First-principles data

Calculations on β-SrCN₂ with PBEsol yield an arithmetic mean of the Voigt and Reuss shear moduli of 15.01 GPa, an E_VRH of 41.69 GPa, a C11 of 86.06 GPa, a C12 of 36.25 GPa and a C13 of 48.87 GPa.
Calculations on IrCu (P4/mmm) with PET-OMAD-S (machine-learned potential) yield a cell volume per atom of 12.9 Å^3/atom.
Calculations on trigonal ordered Ge₀.₇₅Si₀.₂₅ (No. 156) ((0001) in-plane biaxial strain of -3%) with PBEsol yield a Debye temperature from elastic wave velocities of 391.3 K.
With PET-OMAD-S (machine-learned potential), we obtain for cubic LuZnSn (No. 216) a formation enthalpy of -0.40 eV/atom.
Calculations on TaSCl3 (Immm) with PBE yield a crystal density of 3.39 g cm⁻³, a formation energy with respect to competing phases of 61 meV per atom and a cohesive energy E_c of 4.31 eV/atom.
With SCAN, we obtain for cubic K₂SeBr₆ (No. 225) (remark: doubtful) a hole effective mass (harmonic mean over directions) of 1.072 m0.
With r2SCAN, we obtain for trigonal ordered LiBa₀.₅Sr₀.₅N (No. 164) an optical dielectric constant of 6.92.
With HSE06, we obtain for K2PbS2 (P-3m1) a calculated direct band gap of 2.87 eV.
With PET-OMAD-S (machine-learned potential), we obtain for cubic LiPdAl₂ (No. 225) an incompressibility of 103 GPa.
With r2SCAN, we obtain for monoclinic K₂WO₄ (No. 12) a crystal density of 4.24 g cm⁻³, a formation energy with respect to competing phases of -105 meV per atom and a cohesive energy E_c of 5.38 eV/atom. As measured, it has a density of 4.208 g/cm³ (monoclinic).
With r2SCAN, we obtain for Ag2ZnP2O7 (P42/mnm) a magnetic moment per atom of 0.00 μ_B/atom.
Calculations on trigonal Na₃Tm₅Ag₂Te₁₀ (No. 164) with HSEsol (remark: 4f levels left out) yield a calculated direct band gap of 2.26 eV.